CaCdZnSb2 [P3m1] by r2SCAN meta-GGA -> energy of formation -0.55 eV/atom
IrRh9V2 [P4/mmm] by r2SCAN meta-GGA -> energy of formation -0.26 eV/atom
AlMgY [P-62m] by LAK -> energy of formation -0.22 eV/atom
Ba9Te2Se [C2/m] by PET-OMAD-S (machine-learned potential) -> energy of formation -0.83 eV/atom
Nb4TiLa4O15 [R-3c] by r2SCAN meta-GGA -> energy of formation -3.21 eV/atom
Pb2SnIr3 [R32] by r2SCAN meta-GGA -> energy of formation 0.05 eV/atom
MnNaI3 [P2_1/m] by r2SCAN+U+rVV10 -> energy of formation -1.06 eV/atom
AuKSe [P4/nmm] by r2SCAN meta-GGA -> energy of formation -0.57 eV/atom
In4ZnMgO8 [R3m] by DFT (PBEsol) -> energy of formation -1.78 eV/atom
Zn2Ge2AsP2Sb [P1] by DFT (PBEsol) -> energy of formation -0.10 eV/atom
Ir4FeY2Si3 [P-4m2] by r2SCAN meta-GGA -> energy of formation -1.03 eV/atom
IrHo [Pm-3m] by DFT-LDA -> energy of formation -0.86 eV/atom; vs lab value: formation enthalpy -161 kJ/mol (298 K, high temperature calorimetry)
LiFeF6 [P42nm] by r2SCAN+U -> energy of formation -2.18 eV/atom
Sn2GaPtBa [I4mm] by r2SCAN+SOC (remark: doubtful: it includes the strain energy of another functional's geometry) -> energy of formation -0.73 eV/atom
Ni2CaAs2 [I4/mmm] by HSE06 hybrid DFT (remark: doubtful: it includes the strain energy of another functional's geometry) -> energy of formation -0.73 eV/atom
Pd3AgCu2 [P-3m1] by DFT (PBEsol) -> energy of formation -0.07 eV/atom